First-principles data

r²SCAN run on Ca2 Na1 O6 Ru1 (P2₁/c) finished: saturation magnetization = 0.095 T, P(EF) = 100 %
r²SCAN run on Pd2 Rh1 Sc6 (Immm) finished: saturation magnetization = 0.019 T, P(EF) = 6 %